- Ba2 Se3 Y1 in No. 12: r2SCAN+rVV10 rms displacement at 298 K (Ba, a) 0.101 Å, rms displacement at 298 K (Ba, b) 0.100 Å, rms displacement at 298 K (Ba, c) 0.100 Å, rms displacement at 298 K (Y, a) 0.099 Å, rms displacement at 298 K (Y, b) 0.098 Å, rms displacement at 298 K (Y, c) 0.097 Å
- Au3 Pt1 Ti8 in No. 123: r²SCAN mean Bader charge (Pt) -1.74 e, mean Bader charge (Au) -1.40 e
- In1 Mg2 O6 Sb1 in No. 146, +2% [0001] uniaxial strain, lateral dimensions fixed: HSE06 theoretical band gap 3.93 eV
- In2 N2 Nb1 Ti3 in No. 156: r²SCAN permittivity at 633 nm (ε1) 4.8, permittivity at 633 nm (ε2) 24
- Pd1 Rh1 Ti6 in No. 65: r²SCAN magnetic moment 0.00 μB per atom
- Rh2 Zn1 in No. 12: r²SCAN resistivity times mean free path along worst axis 24.0 ×10⁻¹⁶ Ω m²
- Ba1 Se2 in No. 12: r2SCAN+rVV10 shifted to the HSE06 gap theoretical onset above band gap 0.00 eV, onset of direct absorption at 10 per μm 1.58 eV, efficiency of an ideal solar cell 0.5 μm thick by direct absorption 32.4 %
- CsCl-type LiMg: r²SCAN reflectance (450 nm) 73 %, reflectance (550 nm) 80 %, reflectance (633 nm) 75 %, reflectance (650 nm) 72 %
- Ir1 Mn3 Si1 in No. 198: r²SCAN formation energy -0.48 eV per atom
- Ni5 Si1 in No. 65: r²SCAN nearest neighbours (Ni–Ni) 2.42 Å, nearest neighbours (Ni–Si) 2.42 Å
- BaAgMgF6 in C2/m: r²SCAN largest spin moment within a sphere 0.56 μB, mean spin splitting in the top 1 eV of filled states 0.028 eV, mean spin splitting in the bottom 1 eV of empty states 0.008 eV
- In1 Ir1 Pd1 Zn1 in No. 47: r²SCAN quadrupole coupling size (Zn) 11.7 MHz, highest NQR line (Zn) 3.46 MHz, field gradient Vzz (In) 8.69 ×10²¹ V/m², field gradient's asymmetry (In) 0.04, quadrupole coupling size (In) 162 MHz, highest NQR line (In) 27.0 MHz
- TiNiSn(110) [F$\bar{4}$3m] on a Li$_2$Te(111) [Fm$\bar{3}$m] substrate: r2SCAN+rVV10 work of separation 0.80 J/m², shortest distance across 2.42 Å, interface dipole 1.82 eV
- Ga2 In2 Mg3 in No. 12: r²SCAN volume 21.4 Å³ per atom
- Ge3 Ir4 Y2 Zn1 in No. 115: r²SCAN interband ε2 (3 eV) 12, interband ε2 (5 eV) 7.7
- Au7 Ca2 Sn1 in No. 115: r²SCAN mean Bader basin volume (Ca) 14.2 Å³, mean Bader basin volume (Au) 24.2 Å³, mean Bader basin volume (Sn) 20.0 Å³